Computed values

Calculations on rock-salt zirconium mononitride with LDA yield a unit cell volume (Z = 4) of 93.00 Å³ and a volume per atom of 11.62 Å³.
With LDA, we obtain for CaCu3O4 [Pm-3n] a conventional cell volume (16 atoms) of 162.2 Å³.
With PBEsol, we obtain for BaSrMo2O8 [I-4m2] a volume of the unit cell of 424.5 Å³, a number of atoms in the cell of 24 and a volume per atom of 17.69 Å³.
With PBE, we obtain for Ta6Co6Ni [R-3m] a volume of the conventional unit cell (hexagonal axes, Z = 3) of 535.9 Å³ and a volume per atom of 13.74 Å³.
With PET-MAD-S 1.6 (machine-learned potential), we obtain for TaW7 [Cmmm] a unit cell volume of 258.5 Å³, a number of formula units Z of 2 and a volume per atom of 16.16 Å³.
Calculations on WTaNbC3 [P3m1] with LDA yield a conventional cell volume (Z = 1) of 63.60 Å³.
Calculations on ZrMoO4 [Cmmm] with PBEsol yield a unit-cell volume of 144.1 Å³, a number of formula units Z of 2 and a volume per atom of 12.01 Å³.
With MACE-MPA-0 (machine-learned potential), we obtain for TiVMoN3 [P3m1] a cell volume of 57.42 Å³ and a number of atoms in the cell of 6.
Calculations on Ag4Ge2S4TeSe [Cm] with r2SCAN+D3(BJ)-ATM yield a volume of the unit cell of 576.7 Å³, a number of formula units Z of 2 and a volume per atom of 24.03 Å³.
Calculations on Ba2Zr2N3F3 [P4mm] with PET-MAD-S 1.6 (machine-learned potential) yield a cell volume (10 atoms) of 166.8 Å³.
Calculations on HfZr3Ta4N4 [I4mm] with PET-OMat-S (machine-learned potential) yield a unit cell volume of 347.5 Å³, a number of formula units Z of 2 and a volume per atom of 14.48 Å³.
With SevenNet-0 (machine-learned potential), we obtain for Pb3SiO8 [C2/m] a unit cell volume of 307.3 Å³ and a number of atoms in the cell of 24.
With PBEsol, we obtain for Rh2P [Fm-3m] a volume of the conventional unit cell (Z = 4) of 164.8 Å³ and a volume per atom of 13.74 Å³.
With PBE0, we obtain for B1 quicklime a unit cell volume of 110.4 Å³ and a number of formula units Z of 4.
Calculations on PbSi5C3Ge3 [P3m1] with PBEsol yield a unit cell volume (Z = 1) of 201.4 Å³.
Calculations on C2H11N9O8 [Cc] with r2SCAN+rVV10 yield a unit-cell volume of 1039 Å³ and a number of atoms in the cell of 120.
With r²SCAN, we obtain for Zn3Y2Mn [P4/mmm] a conventional cell volume (6 atoms) of 118.6 Å³.
Calculations on TaRuCo [P63/mmc] with SG4 yield a cell volume V of 80.76 Å³, a number of formula units Z of 2 and a volume per atom of 13.46 Å³.
Calculations on CrTiMoN3 [P3m1] with PBE yield a unit cell volume (Z = 1) of 57.08 Å³ and a volume per atom of 9.514 Å³.
With r²SCAN, we obtain for Au4GaSn2Sb [P2/m] a conventional cell volume (8 atoms) of 176.7 Å³ and a volume per atom of 22.09 Å³.
Calculations on cubic double perovskite Ba2CaMoO6 with PET-OMAD-S (machine-learned potential) yield a cell volume V (Z = 4) of 582.0 Å³ and a volume per atom of 14.55 Å³.
Calculations on K3Mo2O7I [P63/mmc] with PBEsol yield a volume of the conventional unit cell (26 atoms) of 505.3 Å³.
Calculations on MgZrRuAu [P4mm] with rSCAN yield a cell volume (Z = 1) of 70.15 Å³ and a volume per atom of 17.54 Å³.
Calculations on aluminum metaborate (AlB3O6) [Imm2] with r²SCAN yield a unit cell volume (20 atoms) of 285.4 Å³ and a volume per atom of 14.27 Å³.